DFT (PBEsol) run on CsPbBiCl6 (P312), (11-20) slab, 14.6 Å film finished: surface electron affinity χ = 3.5 eV
HSE06 hybrid DFT run on RbTlIBr (P4/mmm) finished: calculated min. direct gap = 3.20 eV, calculated Eg (with SOC) = 2.79 eV, calculated direct band gap with SOC = 2.79 eV
r2SCAN meta-GGA run on Sc2TiGaN (P4/mmm) finished: ε″ (interband, 0.5 eV) = 19, ε″ (interband, 0.75 eV) = 18, ε″ (interband, 1 eV) = 14, ε″ (interband, 1.25 eV) = 15, ε″ (interband, 1.5 eV) = 15, ε″ (interband, 2 eV) = 20
r2SCAN meta-GGA run on CuSeO4 (P-1) finished: bulk modulus = 32 GPa
r2SCAN meta-GGA run on tetragonal spinel LiZnNbO4 (P4322) finished: Fröhlich coupling constant α for electrons = 2.47, polaronic binding energy of a conduction electron = 187 meV, electron polaron mass = 1.7 m_e, Fröhlich coupling constant α for holes = 3.92, binding energy of the hole polaron = 303 meV, effective mass of the hole polaron = 6.6 m_e
r2SCAN with HSE06 band edges run on SrS3 (P-42_1m), P_S defect, site 2c at 0 0.5 0.19 (remark: further charges may be stable) finished: (0/-1) charge transition level above the VBM = 1.09 eV, (0/-1) charge transition level below the CBM = 1.50 eV
r2SCAN meta-GGA run on BaAuGa (P2_13) finished: Ba-5d N(EF) per eV per Ba atom = 0.28, Au-5d N(EF) per eV per Au atom = 0.036, Ga-4s N(EF) per eV per Ga atom = 0.014, Ga-4p N(EF) per eV per Ga atom = 0.29
r2SCAN meta-GGA run on Au6ZnSn2 (Cmmm) finished: ΔHf = 0.0 eV atom⁻¹
r2SCAN+U+rVV10 run on NiFe2Cl8 (C2/m) finished: effective mass of electrons = 19.00 m_e
HSE06 hybrid DFT run on NiSO4 (Cmcm) (remark: without scattering by spins) finished: κph(300 K) along a from HSE06 Boltzmann transport calculations = 9.42 W/mK, lattice thermal conductivity along the b axis at room temperature from the Boltzmann transport equation with HSE06 = 7.66 W/mK, κL,c (300 K, BTE, HSE06) = 6.58 W/mK, κL,avg (300 K, isotopically pure, BTE, HSE06) = 8.03 W/mK, BTE-calculated κ_latt in the direction of easiest heat flow at room temperature (DFT-HSE06) = 9.42 W/mK
r2SCAN meta-GGA run on Ba3TiS5 (I4/mcm) finished: magnetic moment = 0.0 μB per atom
r2SCAN meta-GGA run on Gd0.625Y0.375VO4 (I41/amd), random alloy finished: crystallographic density Dx = 5.02 g/cm³, excess volume relative to Vegard's law = 0.0 %
r2SCAN+rVV10 run on LiGaPaBr6 (P-31c) finished: hull distance = 43 meV atom⁻¹, energy of cohesion = 3.70 eV atom⁻¹, crystallographic density Dx = 4.57 g/cm³, formation energy with SOC = -1.427 eV atom⁻¹
TPSS run on LaGa2 (I41/amd) finished: near-Fermi-level density of states (DOS, window half-width ≈ 0.2 eV) = 0.726 states/eV per atom
r2SCAN meta-GGA run on BaSn(OH)6 (P2_1/c) finished: hull distance = 0.0 meV atom⁻¹, energy of cohesion = 4.18 eV atom⁻¹, crystallographic density Dx = 4.10 g/cm³, formation energy with SOC = -1.580 eV atom⁻¹
r2SCAN with HSE06 band edges run on ZnTi(BO3)2 (P2_1/c), Ti_Zn defect, in the growth that favours it most (remark: further charges may be stable) finished: defect formation energy of the +2 charge state for EF at the valence band edge = -6.52 eV, defect formation energy of the +1 charge state for EF at the valence band edge = -3.49 eV
r2SCAN+rVV10 with HSE06 band edges run on film of tetragonal Zr9S2(101) on trigonal GeO2(10-10) (remark: this method failed a lab check: a barrier's change between two metals on one substrate) finished: n-type barrier height = 0.39 eV, p-type barrier height = 5.04 eV
r2SCAN+rVV10 run on tetragonal Ni3P(110) on top of cubic GaSb(110) finished: shortest nearest-neighbour distance across the interface = 2.30 Å, interface dipole potential = 0.39 eV
r2SCAN meta-GGA run on Mn5Sn7 (I4mm) (remark: the magnetic order is undecided) finished: magnetic moment = 0.9 μB per atom
r2SCAN meta-GGA run on Cu3Ag2Au4 (C2/m) finished: free-carrier plasma energy without interband screening = 7.92 eV, minimum unscreened plasma energy over polarizations = 7.69 eV, plasmonic FOM (−Re ε/Im ε) at 633 nm = 2.0, solar absorptance of an opaque sample = 20 %, visible light transmission (VLT) through a 10 nm film = 47 %, hyperbolic bandwidth = 0.00 eV
r2SCAN meta-GGA run on Ta2CrB2 (P4/mbm), (110) surface, ending in half a plane of B over Ta2B2 finished: E_vac − EF = 5.0 eV
PET-OMat-S (machine-learned potential) run on TlSbTe2 (R3m) finished: min. optical phonon freq. at Γ (imag. as negative) = 29.04 cm-1
rev-vdW-DF2 run on GeInSbSe (P3m1) finished: volume = 30 Å³ per atom
DFT (PBEsol) run on double perovskite Ba2YSbO6 finished: static εr = 26; vs measured: static permittivity 25 (cubic)